Computed values

According to PBEsol, ScAl2In3N6 (space group Cm) has a unit-cell volume (24 atoms) of 322.9 Å³.
At the r²SCAN level, calcite-type ScBO3 (space group R-3c) shows a unit-cell volume (hexagonal axes) of 300.6 Å³, a number of formula units Z of 6 and a volume per atom of 10.02 Å³.
According to r²SCAN, BaGeO6Re (space group P312, No. 149) has a unit-cell volume of 130.5 Å³ and a number of formula units Z of 1.
At the r²SCAN level, Zr2NH (space group P3m1) shows a unit-cell volume of 50.12 Å³ and a number of atoms in the cell of 4.